Q: What does r2SCAN+rVV10 give for monoclinic wolframite scandium orthoniobate?
A: The cell volume V is 138.5 Å³ and the number of atoms in the cell is 12.

Q: What does GGA-PBEsol give for LaOsAl2 (space group Cmcm)?
A: The unit cell volume (16 atoms) is 320.2 Å³.